Computed values

With r2SCAN, we obtain for BeCdSn2As4 [I-42m] a total spin moment per formula unit of 0.00 μB. Calculations on V4Nb2MoWTe16 [Amm2] with r2SCAN+rVV10 (remark: doubtful: the cells may be in different spin or electronic states, so their differences needn't come from the stated change; another spin order may be lower) yield a magnetic moment per formula unit of 3.78 μB.